First-principles data

Within r²SCAN, the (001) surface of AuHf (space group P4/nmm) (6.3 Å film) is found to have a theoretical band gap of 0.00 eV.